Calculated properties

[PET-OMat-S+D3(BJ) (machine-learned potential)] Bi2 Cu1 F1 S3 (space group P2₁/m, monoclinic): volume = 19.5 Å³ per atom
[r²SCAN] K2SrTa2O7 (space group I4/mmm), -2% uniaxial strain along [110]: mean electron effective mass = 0.46 electron masses
[r²SCAN] Al5 Ir4 Nb1 (space group P4/mmm, tetragonal) (remark: metallic, and in good metals electrons carry most of the heat): bulk over shear modulus = 1.77, longitudinal sound speed = 5.74 km/s, transverse sound speed = 3.26 km/s, mean sound speed = 3.62 km/s, Debye temperature = 447 K, minimum lattice thermal conductivity = 1.2 W/(m K)
[r²SCAN] Au6 Ba1 Sn8 (space group R-3, rhombohedral): states at the Fermi level = 0.44 per eV per atom